{"compound": "Y3Zr3NiTe2", "space_group": "P-62m", "method": "r²SCAN", "energy above the hull (EAH) [meV per atom]": 57, "cohesive energy (E_coh) [eV per atom]": 5.05, "total density of states (TDOS) at E_F [per eV per atom]": 0.66, "bare Sommerfeld coefficient [mJ/(mol K²)]": 14.13, "D_calc [g/cm3]": 6.52, "spin-orbit-corrected formation energy per atom [eV per atom]": -0.754}
{"compound": "La2Ag", "space_group": "P4/mmm", "method": "r²SCAN", "energy above the hull (EAH) [meV per atom]": 16, "cohesive energy (E_coh) [eV per atom]": 3.74, "total density of states (TDOS) at E_F [per eV per atom]": 1.16, "bare Sommerfeld coefficient [mJ/(mol K²)]": 8.22, "D_calc [g/cm3]": 6.91}
{"compound": "ordered Ba0.2Ca0.8Pd", "space_group": "P4/mmm", "method": "r²SCAN", "energy above the hull (EAH) [meV per atom]": 39, "cohesive energy (E_coh) [eV per atom]": 3.70, "total density of states (TDOS) at E_F [per eV per atom]": 0.28, "bare Sommerfeld coefficient [mJ/(mol K²)]": 1.34, "D_calc [g/cm3]": 6.04}
{"compound": "ThOsSi3", "space_group": "I4mm", "method": "r²SCAN", "energy above the hull (EAH) [meV per atom]": 0.0, "cohesive energy (E_coh) [eV per atom]": 6.30, "total density of states (TDOS) at E_F [per eV per atom]": 0.29, "bare Sommerfeld coefficient [mJ/(mol K²)]": 3.45, "D_calc [g/cm3]": 9.39, "spin-orbit-corrected formation energy per atom [eV per atom]": -0.687}
{"compound": "Pt5Ge2", "space_group": "C2/c", "method": "r²SCAN", "energy above the hull (EAH) [meV per atom]": 92, "cohesive energy (E_coh) [eV per atom]": 5.44, "total density of states (TDOS) at E_F [per eV per atom]": 0.39, "bare Sommerfeld coefficient [mJ/(mol K²)]": 6.44, "D_calc [g/cm3]": 16.73, "spin-orbit-corrected formation energy per atom [eV per atom]": -0.237}
{"compound": "VRhPt", "space_group": "Amm2", "method": "r²SCAN", "energy above the hull (EAH) [meV per atom]": 37, "cohesive energy (E_coh) [eV per atom]": 5.77, "total density of states (TDOS) at E_F [per eV per atom]": 0.78, "bare Sommerfeld coefficient [mJ/(mol K²)]": 5.49, "D_calc [g/cm3]": 13.76, "spin-orbit-corrected formation energy per atom [eV per atom]": -0.502}
{"compound": "La6Si2Sb", "space_group": "Immm", "method": "r²SCAN", "energy above the hull (EAH) [meV per atom]": 51, "cohesive energy (E_coh) [eV per atom]": 4.66, "total density of states (TDOS) at E_F [per eV per atom]": 0.74, "bare Sommerfeld coefficient [mJ/(mol K²)]": 15.57, "D_calc [g/cm3]": 6.05, "spin-orbit-corrected formation energy per atom [eV per atom]": -0.718}
{"compound": "Mg8RhGe2", "space_group": "C2/m", "method": "r²SCAN", "energy above the hull (EAH) [meV per atom]": 84, "cohesive energy (E_coh) [eV per atom]": 2.69, "total density of states (TDOS) at E_F [per eV per atom]": 0.21, "bare Sommerfeld coefficient [mJ/(mol K²)]": 5.5, "D_calc [g/cm3]": 3.45}
{"compound": "YScAl3Si2", "space_group": "Cm", "method": "r²SCAN", "energy above the hull (EAH) [meV per atom]": 17, "cohesive energy (E_coh) [eV per atom]": 4.58, "total density of states (TDOS) at E_F [per eV per atom]": 0.29, "bare Sommerfeld coefficient [mJ/(mol K²)]": 4.69, "D_calc [g/cm3]": 3.57}
{"compound": "Mg4In3", "space_group": "Immm", "method": "r²SCAN", "energy above the hull (EAH) [meV per atom]": 9, "cohesive energy (E_coh) [eV per atom]": 2.13, "total density of states (TDOS) at E_F [per eV per atom]": 0.37, "bare Sommerfeld coefficient [mJ/(mol K²)]": 6.16, "D_calc [g/cm3]": 4.63}
{"compound": "TaNb6W", "space_group": "Amm2", "method": "r²SCAN", "energy above the hull (EAH) [meV per atom]": 24, "cohesive energy (E_coh) [eV per atom]": 6.82, "total density of states (TDOS) at E_F [per eV per atom]": 1.16, "bare Sommerfeld coefficient [mJ/(mol K²)]": 21.92, "D_calc [g/cm3]": 10.82, "spin-orbit-corrected formation energy per atom [eV per atom]": -0.001}
{"compound": "Sr2Ag4Zn3Ga", "space_group": "P-4m2", "method": "r²SCAN", "energy above the hull (EAH) [meV per atom]": 59, "cohesive energy (E_coh) [eV per atom]": 2.46, "total density of states (TDOS) at E_F [per eV per atom]": 0.41, "bare Sommerfeld coefficient [mJ/(mol K²)]": 9.7, "D_calc [g/cm3]": 6.66}